Crystal; Symmetry; Case; Method; K0 [GPa]
Au2IrZn6; C2/m; -; r2SCAN; 144
Na2UTe2O10; C2/m; -; r2SCAN; 55
Cu3PS4; I-42m; -; PET-OMat-S (machine-learned potential); 82
C2PbSiTi4; P-6m2; -; PBEsol; 154
Ag3AuBa8; R-3m; -; r2SCAN+rVV10; 12
Eu4OBr6; P63mc; -; r2SCAN+rVV10; 38
Cd8Hg2Te3SSe6; Pm; -; Stillinger-Weber (force field); 49
Ti3Ge; I4/mmm; -; r2SCAN; 120
SbSc2Se; Pmmn; -; PBEsol; 77
In3Mg; Pm-3m; -; r2SCAN; 46
Te2TlTm; R-3m; -; r2SCAN+rVV10; 38
GeMgRb2Te4; I-42m; -; r2SCAN+rVV10; 21
CeGdNiZn3; Pmm2; 1 + 1 superlattice; PET-OMat-S (machine-learned potential); 60
Dy2Pd2Cd; P4/mbm; -; r2SCAN; 90
Sr6In5Al; Cmmm; -; r2SCAN; 31
Hg2Se4Si; I-4; -; r2SCAN; 35